DFT results

Q: What does r2SCAN meta-GGA give for Ag<sub>3</sub>F in Pmm2?
A: The Fermi-level density of states is 0.17 per eV per atom.

Q: What does Boltzmann transport with scattering in proportion to the density of states (r²SCAN's bands fitted to HSE06's, with spin-orbit coupling) give for PbSnTe2 in R-3m (temperature: 600, bands: hse06, doping: 19)?
A: The n-type Seebeck coefficient S (10¹⁹ cm⁻³, 600 K, DOS-proportional scattering) is -37 μV K⁻¹ and the thermoelectric power for 10¹⁹ holes/cm³ at 600 K in the DOS scattering model is 40 μV K⁻¹.

Task: estimate the r²SCAN+U result for KUTiO<sub>5</sub> in C2/c.
Answer: net magnetization 0.0 μB/atom

Q: What does HSE06 + spin-orbit coupling give for holes in MgHgSn<sub>2</sub>P<sub>4</sub> in I-4?
A: The S at carrier concentration 1e+18 cm⁻³ and T = 300 K is 517 μV K⁻¹, the S at carrier concentration 1e+19 cm⁻³ and T = 300 K is 324 μV K⁻¹, the S at carrier concentration 1e+20 cm⁻³ and T = 300 K is 155 μV K⁻¹ and the S at carrier concentration 1e+21 cm⁻³ and T = 300 K is 52 μV K⁻¹.

Q: What does r²SCAN+rVV10 give for Cu<sub>2</sub>BeSnTe<sub>4</sub> in I-4?
A: The rms vibrational amplitude of copper in the c direction at 298 K is 0.123 angstrom, the root mean square atomic displacement (Cu, ⊥ c, 298 K) is 0.125 angstrom, the rms vibrational amplitude of beryllium in the c direction at 298 K is 0.114 angstrom, the root mean square atomic displacement (Be, ⊥ c, 298 K) is 0.116 angstrom, the rms vibrational amplitude of tin in the c direction at 298 K is 0.100 angstrom and the root mean square atomic displacement (Sn, ⊥ c, 298 K) is 0.103 angstrom.

Q: What does r2SCAN meta-GGA give for Ta<sub>2</sub>RhCu in P4mm?
A: The bulk modulus K is 226 GPa.

Q: What does r²SCAN+rVV10 give for amorphous Se<sub>68</sub>Ge<sub>16</sub>As<sub>9</sub>Si<sub>7</sub> (remark: a learned potential made the glass)?
A: The harmonic specific heat at 100 K is 0.218 J/g·K, the harmonic specific heat at 150 K is 0.265 J/g·K, the harmonic specific heat at 200 K is 0.291 J/g·K, the harmonic specific heat at 250 K is 0.305 J/g·K, the harmonic specific heat at 300 K is 0.314 J/g·K and the harmonic specific heat at 400 K is 0.323 J/g·K.

Task: estimate the HSE06+D3(BJ) result for Ga<sub>7</sub>AlSe<sub>8</sub> in P3m1.
Answer: m<sub>e</sub>* 0.43 m_e